DFT results

* La2O6PbSn (R3): DFT-PBE cell volume (hexagonal axes, Z = 3) 509.6 Å³